Computed values

Within DFT-HSE06, pyrochlore Y2Ti2O7 in Fd-3m is found to have a formation energy of -3.50 eV/atom. Experimentally, it has a formation enthalpy of -3874 kJ/mol (298 K).
Within DFT-r2SCAN, Ba9La2Ti12O36 in P3m1 is found to have a formation energy of -3.43 eV/atom.
tetragonal NiFe8 in I4/mmm was studied in PET-OMat-S (machine-learned potential), where its formation energy equals 0.01 eV/atom.
cubic Co7W in Fm-3m was studied in DFT (LDA), where its formation energy equals 0.02 eV/atom.
orthorhombic ordered Sn0.5Ge2.5Pb in Pmm2 was studied in DFT-r2SCAN, where its formation energy equals 0.16 eV/atom.
Within DFT-PBEsol, orthorhombic Au4ZnSc in Cmmm is found to have a formation energy of -0.48 eV/atom.
Within r²SCAN+U, triclinic MoMnSr2O6 in P1 is found to have a formation energy of -2.64 eV/atom.
tetragonal Ni9CoZr2 in P4/mmm was studied in DFT-r2SCAN, where its formation energy equals -0.23 eV/atom.
Within r²SCAN+rVV10, monoclinic Bi4PtPd2 in C2/m is found to have a formation energy of -0.25 eV/atom.
Within r²SCAN+U, SrMnP2O7 in P21/c is found to have a formation energy of -2.80 eV/atom.
Within DFT-HSE06, SrPt2GeSi in P4/nmm (remark: doubtful: it includes the strain energy of another functional's geometry) is found to have a formation energy of -0.94 eV/atom.
cubic AlLiK2F6 was studied in DFT-r2SCAN, where its formation energy equals -3.49 eV/atom.
α-rubidium azide in I4/mcm was studied in DFT-PBEsol, where its formation energy equals -0.21 eV/atom. In experiments on RbN3 (I4/mcm), the formation enthalpy is -0.42 kJ/mol (298 K).
Within PBE0, PbFe12O19 in P63/mmc is found to have a formation energy of -1.71 eV/atom.
Tl2PuTe3 in C2/m was studied in r²SCAN+rVV10, where its formation energy equals -0.75 eV/atom.
Within r²SCAN+rVV10, rhombohedral Ru2AuAgSe5 in R3m is found to have a formation energy of -0.10 eV/atom.